Computed values

r2SCAN+U gives perovskite CaCrO3 a largest altermagnetic splitting of 0.14 eV, a mean altermagnetic splitting of 0.012 eV and a lead of the best altermagnetic order over the best other of 0.0 meV per magnetic atom.
r2SCAN+U predicts that BiCoO3 (bismuth cobalt oxide) (Cc, #9) has a largest altermagnetic splitting of 0.38 eV, a mean altermagnetic splitting of 0.081 eV and a lead of the best altermagnetic order over the best other of 57.3 meV per magnetic atom.
r2SCAN+U gives Cu3Be2O5 (copper beryllium oxide) (P42/mmc, #131) a largest altermagnetic splitting of 1.16 eV.
DFT-r2SCAN predicts that melilite-type Sr2CoGe2O7 has a largest altermagnetic splitting of 0.00 eV, a mean altermagnetic splitting of 0.000 eV and a lead of the best altermagnetic order over the best other of 0.0 meV per magnetic atom.
DFT-r2SCAN gives InOsO4 (indium osmium oxide) (I41md, #109) a largest altermagnetic splitting of 0.53 eV, a mean altermagnetic splitting of 0.116 eV and a lead of the best altermagnetic order over the best other of 43.9 meV per magnetic atom.